crystal, space group, theory, remark, result
ZnInF6, R-3, DFT (r2SCAN), -, Zn-projected ⟨ω_ph⟩ 234 cm^-1; In-projected ⟨ω_ph⟩ 161 cm^-1; F-projected ⟨ω_ph⟩ 269 cm^-1
PdY2Si3, "Imm2, orthorhombic", DFT (r2SCAN), -, nearest-neighbour spacing d(Si–Si) 2.32 Å; NN Pd–Si separation 2.34 Å; NN Y–Si separation 3.05 Å
Ga2CaAs2, "P6_3/mmc, hexagonal", DFT (r2SCAN), -, electronic contribution to the dielectric constant 11.9; ε_0 − ε_∞ 6.04; index of refraction 3.45; birefringence δ 0.130; sub-gap reflectivity R 0.303; electronic polarisability 21.4 Å³ per formula unit
InLuN2, "I4_1/amd, tetragonal", DFT (r2SCAN), -, single-crystal elastic constant C33 322.8 GPa; single-crystal elastic constant C44 132.7 GPa; Voigt-Reuss-Hill Poisson ratio ν_VRH 0.242; aggregate compressional wave velocity V_P 5.771 km s⁻¹; polycrystalline transverse sound velocity 3.367 km s⁻¹; Debye temperature Θ_D from the average sound velocity 471.2 K
RuNi3Ge2, "Pmc2_1, orthorhombic", DFT (r2SCAN), -, lightness (L*) 77; colour parameter a* 1; CIE 1976 b* coordinate 3; CIELAB chroma 3
YbCaBr4, "C2/m, monoclinic", r2SCAN+rVV10 shifted to the HSE06 gap, -, direct absorption edge (α = 1 μm⁻¹) 3.32 eV; calculated absorption edge offset above E_g 0.03 eV; direct absorption edge (α = 10 μm⁻¹) 3.55 eV; direct absorption coefficient at 589 nm 0.00 per μm; theoretical maximum power conversion efficiency of a 0.5 μm thick solar cell from direct absorption 2.1 %
ZnAgTlF6, "P-31c, trigonal", hybrid DFT (HSE06), -, calculated smallest direct gap 2.28 eV; calculated energy gap including spin-orbit interaction 2.22 eV; calculated spin-orbit-corrected direct band-gap energy 2.22 eV
NdSb(100) (Fm-3m)/AlSb(110) (F-43m), -, r2SCAN+rVV10, this method failed a lab check: work of separation, work of interfacial separation 0.558 J/m2